First-principles data

compound & space group & theory & Drude plasma energy ħΩ_p [eV] & v_F,rms [×10⁵ m/s] & resistivity–mean free path product (ρλ) [×10⁻¹⁶ Ω m²] & lowest Drude plasma frequency [eV] & highest plasma frequency ω_p in any direction [eV] & resistivity × MFP along the best axis [×10⁻¹⁶ Ω m²] \\
\hline
TaNi3Pt4 & I4/mmm & r2SCAN meta-GGA & 2.84 & 2.64 & 17.9 & 2.28 & 3.09 & 15.5 \\
BaPt₄Si₄ & No. 87 & r2SCAN meta-GGA & 2.49 & 4.38 & 38.9 & 2.40 & 2.65 & 35.6 \\
Sc4NiRh2Zn & R-3m & r2SCAN meta-GGA & 4.93 & 5.32 & 11.4 & 4.78 & 5.00 & 11.2 \\
Fe₂Ni₂Pd₃ & No. 12 & r2SCAN meta-GGA & 5.03 & 4.10 & 12.5 & 4.78 & 5.45 & 11.8 \\
CaMnRuO6 & P312 & r2SCAN+U & 0.73 & 0.70 & 69.5 & 0.59 & 0.95 & 43.9 \\
Al₉Mg₂Pd₃ & No. 15 & r2SCAN meta-GGA & 3.42 & 5.94 & 27.0 & 2.72 & 3.86 & 21.2 \\
LaMn₂Si₂ & No. 139 & r2SCAN meta-GGA & 2.47 & 2.76 & 22.7 & 2.23 & 2.90 & 17.0 \\
Al₂MgY₃ & No. 123 & r2SCAN meta-GGA & 2.77 & 3.74 & 25.7 & 2.45 & 2.92 & 22.3 \\
Gd₃Li₄Si₄ & No. 71 & r2SCAN meta-GGA & 2.38 & 4.55 & 41.1 & 1.61 & 3.25 & 22.1 \\
Y3Rh9Sn3B2 & P-62m & r2SCAN meta-GGA & 3.12 & 4.44 & 23.5 & 2.32 & 4.29 & 12.3 \\
B₈CaTh & No. 65 & r2SCAN meta-GGA & 3.37 & 5.34 & 24.6 & 2.78 & 4.30 & 15.7 \\
BaSn2Te4 & I422 & r2SCAN+rVV10 & 3.13 & 7.38 & 38.4 & 2.23 & 4.41 & 20.1 \\
C₂GaTa₄ & No. 63 & r2SCAN meta-GGA & 3.34 & 4.03 & 20.0 & 2.62 & 3.84 & 15.8 \\
CuZr₂ & No. 139 & r2SCAN meta-GGA & 3.79 & 4.46 & 16.1 & 3.43 & 3.96 & 14.2 \\
Li₂MgS₄Sb & No. 74 & r2SCAN meta-GGA & 2.43 & 4.07 & 35.5 & 2.32 & 2.49 & 34.3 \\
Sc3Ir2 & P-3m1 & r2SCAN meta-GGA & 3.78 & 3.96 & 14.9 & 3.26 & 4.65 & 9.86 \\
Ag₂Br₇Cs₃ & No. 139 & r2SCAN+rVV10 & 2.30 & 6.01 & 56.2 & 0.24 & 2.82 & 37.6 \\
LaRhZnIn3 & Pmma & r2SCAN meta-GGA & 3.61 & 5.73 & 22.6 & 3.21 & 4.06 & 17.6 \\
Cr₂Se₂Te & No. 71 & r2SCAN meta-GGA & 1.41 & 2.35 & 68.1 & 1.06 & 1.89 & 39.8 \\
Al₈Pt & No. 139 & r2SCAN meta-GGA & 7.81 & 9.56 & 8.19 & 7.17 & 8.95 & 6.32 \\
CrNi₂Pt & No. 123 & r2SCAN meta-GGA & 4.93 & 3.76 & 8.59 & 4.85 & 5.08 & 7.77 \\
Au₂In₂Rb & No. 12 & r2SCAN meta-GGA & 4.52 & 8.13 & 21.0 & 3.71 & 4.91 & 18.3 \\
Ti3TaMn & C2/m & r2SCAN meta-GGA & 3.23 & 2.54 & 13.1 & 2.56 & 4.23 & 8.00 \\
In₂Ru & No. 123 & r2SCAN meta-GGA & 5.90 & 8.22 & 11.8 & 5.07 & 6.28 & 10.7 \\